{"compound": "ScCrP", "space_group": "P-62m", "method": "DFT (r2SCAN)", "quadrupole coupling size (Cr) [MHz]": 7.38, "highest NQR line (Cr) [MHz]": 3.92}
{"compound": "monoclinic K2PbNpCl8", "space_group": "P2/m", "method": "r2SCAN+U", "nearest neighbours (Np–Cl) [Å]": 2.60, "nearest neighbours (Pb–Cl) [Å]": 2.76, "nearest neighbours (K–Cl) [Å]": 2.99}
{"compound": "melilite-type Pr2Be2GeO7", "method": "DFT (r2SCAN)", "electronic permittivity": 3.63, "ionic permittivity": 7.38, "refractive index": 1.91, "birefringence": 0.046, "reflectance below the gap": 0.097, "electronic polarisability [Å³ per formula unit]": 16.0}
{"compound": "hexagonal La5Ge3C", "space_group": "P63/mcm", "method": "DFT (r2SCAN)", "mean Bader charge (La) [e]": 1.44, "mean Bader charge (Ge) [e]": -1.76, "mean Bader charge (C) [e]": -1.92}
{"compound": "orthorhombic CaMgB14", "space_group": "Imma", "system": "point defect H_i", "method": "hybrid DFT (HSE06)", "transition level above valence band (+1/0) [eV]": 1.74, "transition level below conduction band (+1/0) [eV]": 0.03}
{"compound": "hexagonal Gd3WO6(BO3)", "space_group": "P63", "system": "T = 300 K", "method": "DFT (r2SCAN)", "lattice thermal conductivity (a) [W/(m K)]": 2.4, "lattice thermal conductivity (b) [W/(m K)]": 2.4, "lattice thermal conductivity (c) [W/(m K)]": 3.3}
{"compound": "hexagonal MoSe2(0001) with a tetragonal KAgO(101) overlayer", "method": "r2SCAN+rVV10", "work of separation [J/m²]": 0.245, "shortest distance across [Å]": 3.09, "interface dipole [eV]": -1.34}
{"compound": "orthorhombic RbPb2LaCl8", "space_group": "Pmmm", "method": "r2SCAN+rVV10", "field gradient Vzz (La) [×10²¹ V/m²]": 3.98, "field gradient's asymmetry (La)": 0.39, "quadrupole coupling size (La) [MHz]": 19.8, "highest NQR line (La) [MHz]": 4.19}
{"compound": "monoclinic AsTeSe4", "space_group": "C2/m", "method": "r2SCAN+rVV10", "permittivity at 633 nm (ε1)": 25, "permittivity at 633 nm (ε2)": 9.7}
{"compound": "orthorhombic Pd5CuAu6", "space_group": "Cmmm", "method": "DFT (r2SCAN)", "colour CIELAB (L*)": 82, "colour CIELAB (a*)": 1, "colour CIELAB (b*)": 8, "colour CIELAB (C*)": 8}
{"compound": "selenate jarosite KFe3(SeO4)2(OH)6(01-12) surface", "system": "outermost layer 2 O, subsurface 2 H, from the bulk band edges", "method": "r2SCAN+U", "surface electron affinity [eV]": 4.73}
{"compound": "tetragonal TaGaAs", "space_group": "P4/nmm", "method": "DFT (r2SCAN)", "bulk modulus [GPa]": 154}
{"compound": "cubic Y12Pd6Bi", "space_group": "Im-3", "method": "DFT (r2SCAN)", "mean Bader basin volume (Y) [Å³]": 21.4, "mean Bader basin volume (Pd) [Å³]": 32.1, "mean Bader basin volume (Bi) [Å³]": 49.0}
{"compound": "defect chalcopyrite HgAl2Te4", "method": "r2SCAN+rVV10 and r2SCAN", "largest shear thickness coupling k2 [%]": 1.4, "largest clamped film e31f [C/m²]": 0.20, "largest harvesting figure [GPa]": 0.38}
{"compound": "monoclinic C10H10N8", "space_group": "P21/c", "method": "r2SCAN+rVV10", "electrons per atom (filled shells, C 2p)": 2.3, "band centre from the valence band top (filled shells, C 2p) [eV]": -5.91, "electrons per atom (filled shells, H 1s)": 0.6, "band centre from the valence band top (filled shells, H 1s) [eV]": -7.04, "electrons per atom (filled shells, N 2p)": 3.5, "band centre from the valence band top (filled shells, N 2p) [eV]": -4.74}
{"compound": "RbNaTcBr6", "space_group": "P-31c", "method": "r2SCAN+rVV10", "hole mass (in the ab plane) [m_e]": 12, "hole mass (along c) [m_e]": 21}
{"compound": "Sr2ScIn3O8", "space_group": "Cm", "method": "DFT-PBEsol", "calculated band gap [eV]": 2.22}
{"compound": "AlGeTe3", "space_group": "P-31m", "method": "r2SCAN+rVV10", "layer ionisation energy [eV]": 5.55, "layer electron affinity [eV]": 3.94, "layer thickness between outermost nuclei [Å]": 3.53, "layer strain when freed [%]": 0.0, "layer spacing in the crystal [Å]": 7.17, "shortest contact between layers [Å]": 4.10}
{"compound": "cubic LaAgAuIn", "space_group": "F-43m", "method": "DFT (r2SCAN)", "interband ε2 (3 eV)": 8.8, "interband ε2 (5 eV)": 6.9}
{"compound": "rhombohedral PbZn(BO3)2", "space_group": "R-3", "method": "hybrid DFT (HSE06)", "calculated band gap [eV]": 3.01}
{"compound": "rhombohedral CuNi2CrO6", "space_group": "R3", "method": "r2SCAN+U", "density [g/cm³]": 5.82, "energy above competing phases [meV/atom]": 108, "states at Fermi level [per eV per atom]": 0.46}
{"compound": "orthorhombic Ag4AuZn8", "space_group": "Pmm2", "method": "DFT (r2SCAN)", "mean Bader charge (Ag) [e]": -0.23, "mean Bader charge (Au) [e]": -0.61, "mean Bader charge (Zn) [e]": 0.19}
{"compound": "tetragonal Y2GaAlC", "space_group": "P4/mmm", "method": "DFT (r2SCAN)", "remark": "metallic, and in good metals electrons carry most of the heat", "bulk over shear modulus": 1.33, "longitudinal sound speed [km/s]": 6.29, "transverse sound speed [km/s]": 3.85, "mean sound speed [km/s]": 4.25, "Debye temperature [K]": 472, "minimum lattice thermal conductivity [W/(m K)]": 1.1}
{"compound": "rhombohedral Hg2SnBr2", "space_group": "R-3m", "method": "r2SCAN+rVV10 shifted to the HSE06 gap", "calculated onset above band gap [eV]": 0.15, "onset of direct absorption at 10 per μm [eV]": 2.28, "direct absorption at 589 nm [per μm]": 2.0, "efficiency of an ideal solar cell 0.5 μm thick by direct absorption [%]": 26.7}